{"compound": "Sc₃IrIn₃Sn₂", "space_group": "P-62m", "method": "r2SCAN", "remark": "metallic, and in good metals electrons carry most of the heat", "B/G": 1.85, "speed of sound (longitudinal) [km/s]": 4.31, "transverse speed of sound [km/s]": 2.41, "mean sound velocity vm [km/s]": 2.69, "ΘD [K]": 285, "minimum lattice thermal conductivity [W/(m·K)]": 0.65}
{"compound": "La₃RhPd₂In₂Sn", "space_group": "Amm2", "method": "r2SCAN", "remark": "metallic, and in good metals electrons carry most of the heat", "B/G": 3.00, "speed of sound (longitudinal) [km/s]": 3.82, "transverse speed of sound [km/s]": 1.84, "mean sound velocity vm [km/s]": 2.07, "ΘD [K]": 214, "minimum lattice thermal conductivity [W/(m·K)]": 0.50}
{"compound": "Sc₃CuO", "space_group": "P4/mbm", "method": "r2SCAN", "remark": "metallic, and in good metals electrons carry most of the heat", "B/G": 1.63, "speed of sound (longitudinal) [km/s]": 6.77, "transverse speed of sound [km/s]": 3.93, "mean sound velocity vm [km/s]": 4.36, "ΘD [K]": 515, "minimum lattice thermal conductivity [W/(m·K)]": 1.3}
{"compound": "Sc3HfZr2N6", "space_group": "C2/m", "method": "r2SCAN", "remark": "metallic, and in good metals electrons carry most of the heat", "B/G": 1.35, "speed of sound (longitudinal) [km/s]": 8.30, "transverse speed of sound [km/s]": 5.07, "mean sound velocity vm [km/s]": 5.60, "ΘD [K]": 735, "minimum lattice thermal conductivity [W/(m·K)]": 2.0}
{"compound": "Rb₆Si₁₀O₂₃", "space_group": "Amm2", "method": "r2SCAN", "B/G": 1.31, "speed of sound (longitudinal) [km/s]": 5.08, "transverse speed of sound [km/s]": 3.12, "mean sound velocity vm [km/s]": 3.45, "ΘD [K]": 409, "minimum lattice thermal conductivity [W/(m·K)]": 1.0}
{"compound": "NiRuRh₂", "space_group": "P4/mmm", "method": "r2SCAN", "remark": "metallic, and in good metals electrons carry most of the heat", "B/G": 1.72, "speed of sound (longitudinal) [km/s]": 6.38, "transverse speed of sound [km/s]": 3.65, "mean sound velocity vm [km/s]": 4.06, "ΘD [K]": 514, "minimum lattice thermal conductivity [W/(m·K)]": 1.4}
{"compound": "MgNiP2O7", "space_group": "P21/c", "method": "r2SCAN+U", "B/G": 1.92, "speed of sound (longitudinal) [km/s]": 7.74, "transverse speed of sound [km/s]": 4.29, "mean sound velocity vm [km/s]": 4.78, "ΘD [K]": 643, "minimum lattice thermal conductivity [W/(m·K)]": 1.9}
{"compound": "RbC₂O₂", "space_group": "C2/m", "method": "r2SCAN", "B/G": 2.67, "speed of sound (longitudinal) [km/s]": 3.39, "transverse speed of sound [km/s]": 1.70, "mean sound velocity vm [km/s]": 1.90, "ΘD [K]": 223, "minimum lattice thermal conductivity [W/(m·K)]": 0.59}
{"compound": "MgZn3S4", "space_group": "I-42m", "method": "r2SCAN", "B/G": 2.40, "speed of sound (longitudinal) [km/s]": 5.66, "transverse speed of sound [km/s]": 2.93, "mean sound velocity vm [km/s]": 3.28, "ΘD [K]": 358, "minimum lattice thermal conductivity [W/(m·K)]": 0.86}
{"compound": "SrPdCuZn₂", "space_group": "Imm2", "method": "r2SCAN", "remark": "metallic, and in good metals electrons carry most of the heat", "B/G": 4.77, "speed of sound (longitudinal) [km/s]": 3.66, "transverse speed of sound [km/s]": 1.48, "mean sound velocity vm [km/s]": 1.68, "ΘD [K]": 186, "minimum lattice thermal conductivity [W/(m·K)]": 0.51}
{"compound": "Ru₂InSi", "space_group": "P4/mmm", "method": "r2SCAN", "remark": "metallic, and in good metals electrons carry most of the heat", "B/G": 2.36, "speed of sound (longitudinal) [km/s]": 5.80, "transverse speed of sound [km/s]": 3.02, "mean sound velocity vm [km/s]": 3.38, "ΘD [K]": 413, "minimum lattice thermal conductivity [W/(m·K)]": 1.1}
{"compound": "ScVN2", "space_group": "R-3m", "method": "r2SCAN", "B/G": 1.32, "speed of sound (longitudinal) [km/s]": 9.66, "transverse speed of sound [km/s]": 5.92, "mean sound velocity vm [km/s]": 6.54, "ΘD [K]": 903, "minimum lattice thermal conductivity [W/(m·K)]": 2.6}